DFT results

r2SCAN+rVV10 run on Mn3Po2Te (Pmmn) finished: bulk modulus = 19 GPa
r2SCAN run on CaGeTe2 (Pm) finished: bulk modulus = 33 GPa
r2SCAN run on CaNiCuGe2 (I-4m2) finished: bulk modulus = 94 GPa
r2SCAN+rVV10 run on CrSnSe3 (R-3) finished: bulk modulus = 39 GPa